At the SevenNet-0 (machine-learned potential) level, CsPdBr3 (C2/m) (remark: doubtful: it relaxed to a cell whose proportions differ from the given one's by over 8%) shows a conventional cell volume (20 atoms) of 804.7 Å³.
At the r2SCAN+rVV10 level, monoclinic TlNbS$_{3}$ (P2$_{1}$/c) shows a cell volume V of 458.2 Å³ and a number of atoms in the cell of 20.